Computed values

Task: estimate the PET-MAD-S 1.6 (machine-learned potential) result for Ti2WTa4C7 (space group #8).
Answer: conventional cell volume (28 atoms) 300.3 Å³

Q: What does EAM (force field) give for Ni5Pd (space group #12)?
A: The conventional cell volume is 139.9 Å³ and the number of atoms in the cell is 12.

Q: What does DFT (PBE) give for SbTe4 (space group #124)?
A: The conventional cell volume (10 atoms) is 338.6 Å³ and the volume per atom is 33.86 Å³.

Task: estimate the PET-OMAD-S (machine-learned potential) result for Ga5As3Se3 (space group #25).
Answer: conventional cell volume 261.1 Å³, number of atoms in the cell 11 and volume per atom 23.74 Å³

Task: estimate the SevenNet-l3i5 (machine-learned potential) result for Mn2Co4In3Ga3 (space group I4/mmm).
Answer: conventional cell volume 350.9 Å³ and number of formula units Z 2

Task: estimate the HSE06 hybrid DFT result for Pb3BaSeS3 (space group #139).
Answer: conventional cell volume (Z = 4) 926.2 Å³ and volume per atom 28.95 Å³

Q: What does PBE+D3 give for chiolite Al3Na5F14?
A: The conventional cell volume is 518.3 Å³ and the number of formula units Z is 2.

Q: What does HISS give for Al3Ga2RuSc3 (space group #189)?
A: The conventional cell volume (Z = 1) is 157.5 Å³.